Computed values

Formula	Symmetry	Theory	Result
La2MgPd3Ga4	P-4m2	r²SCAN	conventional cell volume (10 atoms) 202.8 Å³; volume per atom 20.28 Å³
Mn2Te3	P-31c, No. 163	r²SCAN	conventional cell volume (20 atoms) 534.0 Å³; volume per atom 26.70 Å³
Pd6CdPb	Fm-3m	PBEsol	conventional cell volume (Z = 4) 510.7 Å³
Lu15YO24	C2	r²SCAN	conventional cell volume (Z = 2) 1117 Å³
Mg4ZnCd3S8	P1	PBEsol	conventional cell volume 366.5 Å³; number of formula units Z 1
Pb2Mg3S4Se	R3m, No. 160	r²SCAN	conventional cell volume (hexagonal axes) 827.7 Å³; number of formula units Z 3
In4AlAsBi4	R3m, No. 160	r²SCAN	conventional cell volume (hexagonal axes, 30 atoms) 1055 Å³; volume per atom 35.17 Å³
Y3IrI3	P2_1/m, No. 11	r2SCAN+rVV10	conventional cell volume (Z = 2) 445.6 Å³
CdGe5Te6	P3m1, No. 156	r2SCAN+rVV10	conventional cell volume (Z = 1) 339.0 Å³
CsCu2I3	F-43m, No. 216	r2SCAN+rVV10	conventional cell volume 1756 Å³; number of atoms in the cell 48; volume per atom 36.58 Å³
Au2In	I4/mcm, No. 140	PET-OMat-S (machine-learned potential)	conventional cell volume (Z = 4) 260.8 Å³
Rb2CdF2Cl2	I4/mmm	r2SCAN+D3(BJ)-ATM	conventional cell volume 327.0 Å³; number of atoms in the cell 14